AlBP₂ in P3m1 (-1% uniaxial strain parallel to [112̄0]) was studied in PBEsol on HSE06 bands + SOC (remark: doubtful), where its average electron mobility perpendicular to the stress at 300 K equals 880.4 cm²/(V s).